First-principles data

La-Ni-Ag compound LaNi₄Ag in P-6m2, no. 187
functional: DFT (r2SCAN)
energy above the ground-state hull: 117 meV per atom
cohesive energy per atom: 4.35 eV per atom
D(EF): 0.85 per eV per atom
band value of the electronic specific heat coefficient: 12.06 mJ/(mol K²)
ρ: 8.64 g/cm3